Cu2ZnGeTeS3 (Cm) by r²SCAN+rVV10 → magnetic moment 0.00 μB/formula unit